{"compound": "ZnTiZr₂N", "space_group": "P4/mmm", "method": "r²SCAN", "EFG V_zz (N) [×10²¹ V/m²]": -1.80, "N quadrupolar asymmetry parameter η_Q": 0.00, "abs(C_Q) for N [MHz]": 0.892, "position of the highest-frequency peak in the nitrogen NQR spectrum [MHz]": 0.669}
{"compound": "C₁₃H₁₄FNO₇S", "space_group": "P2₁", "method": "r2SCAN+rVV10", "EFG V_zz (N) [×10²¹ V/m²]": 2.79, "N quadrupolar asymmetry parameter η_Q": 0.32, "abs(C_Q) for N [MHz]": 1.38, "position of the highest-frequency peak in the nitrogen NQR spectrum [MHz]": 1.15, "EFG V_zz (S) [×10²¹ V/m²]": -2.16, "S quadrupolar asymmetry parameter η_Q": 0.42}
{"compound": "Ni₁₄MnCr", "space_group": "P4/mmm", "method": "r²SCAN", "EFG V_zz (Cr) [×10²¹ V/m²]": -0.60, "Cr quadrupolar asymmetry parameter η_Q": 0.00, "abs(C_Q) for Cr [MHz]": 2.19, "position of the highest-frequency peak in the chromium NQR spectrum [MHz]": 1.10, "EFG V_zz (Mn) [×10²¹ V/m²]": -0.44, "Mn quadrupolar asymmetry parameter η_Q": 0.00}
{"compound": "LaY2MgC", "space_group": "P4/mmm", "method": "r²SCAN", "EFG V_zz (Mg) [×10²¹ V/m²]": -1.01, "Mg quadrupolar asymmetry parameter η_Q": 0.00, "abs(C_Q) for Mg [MHz]": 4.88, "position of the highest-frequency peak in the magnesium NQR spectrum [MHz]": 1.46, "EFG V_zz (C) [×10²¹ V/m²]": -0.07, "C quadrupolar asymmetry parameter η_Q": 0.00}
{"compound": "Ir₃Y₂Si", "space_group": "R-3m", "method": "r²SCAN", "EFG V_zz (Y) [×10²¹ V/m²]": 2.91, "Y quadrupolar asymmetry parameter η_Q": 0.00, "EFG V_zz (Si) [×10²¹ V/m²]": -1.80, "Si quadrupolar asymmetry parameter η_Q": 0.00}
{"compound": "Sc6MgIn", "space_group": "P4/mmm", "method": "r²SCAN", "EFG V_zz (Mg) [×10²¹ V/m²]": -0.41, "Mg quadrupolar asymmetry parameter η_Q": 0.00, "abs(C_Q) for Mg [MHz]": 2.00, "position of the highest-frequency peak in the magnesium NQR spectrum [MHz]": 0.599, "EFG V_zz (In) [×10²¹ V/m²]": 1.39, "In quadrupolar asymmetry parameter η_Q": 0.00}
{"compound": "CaBi₂O₉P₂", "space_group": "Pnma", "method": "r²SCAN", "EFG V_zz (Ca) [×10²¹ V/m²]": -4.10, "Ca quadrupolar asymmetry parameter η_Q": 0.16, "abs(C_Q) for Ca [MHz]": 4.05, "position of the highest-frequency peak in the calcium NQR spectrum [MHz]": 0.865}
{"compound": "Bi₃Pd₂Ca₃", "space_group": "Cmcm", "method": "r2SCAN+rVV10", "EFG V_zz (Pd) [×10²¹ V/m²]": 4.84, "Pd quadrupolar asymmetry parameter η_Q": 0.79, "abs(C_Q) for Pd [MHz]": 77.2, "position of the highest-frequency peak in the palladium NQR spectrum [MHz]": 21.1}
{"compound": "YbBa₂SbO₆", "space_group": "Fm-3m", "method": "r²SCAN", "EFG V_zz (Ba) [×10²¹ V/m²]": -0.098, "Ba quadrupolar asymmetry parameter η_Q": 0.00, "abs(C_Q) for Ba [MHz]": 0.562, "position of the highest-frequency peak in the barium NQR spectrum [MHz]": 0.281, "EFG V_zz (Sb) [×10²¹ V/m²]": -0.087, "Sb quadrupolar asymmetry parameter η_Q": 0.00}
{"compound": "CuGe₃P₄", "space_group": "Pmn2₁", "method": "r²SCAN", "EFG V_zz (Cu) [×10²¹ V/m²]": -1.75, "Cu quadrupolar asymmetry parameter η_Q": 0.20, "abs(C_Q) for Cu [MHz]": 9.33, "position of the highest-frequency peak in the copper NQR spectrum [MHz]": 4.69}
{"compound": "ZrP₂S₈", "space_group": "P-4n2", "method": "r2SCAN+rVV10", "EFG V_zz (Zr) [×10²¹ V/m²]": -4.98, "Zr quadrupolar asymmetry parameter η_Q": 0.10, "abs(C_Q) for Zr [MHz]": 21.2, "position of the highest-frequency peak in the zirconium NQR spectrum [MHz]": 6.35, "EFG V_zz (P) [×10²¹ V/m²]": -3.95, "P quadrupolar asymmetry parameter η_Q": 0.63}
{"compound": "ZnBeGe₂As₄", "space_group": "I-42m", "method": "r²SCAN", "EFG V_zz (Be) [×10²¹ V/m²]": -0.017, "Be quadrupolar asymmetry parameter η_Q": 0.00, "abs(C_Q) for Be [MHz]": 0.022, "position of the highest-frequency peak in the beryllium NQR spectrum [MHz]": 0.011, "EFG V_zz (Zn) [×10²¹ V/m²]": 0.78, "Zn quadrupolar asymmetry parameter η_Q": 0.00}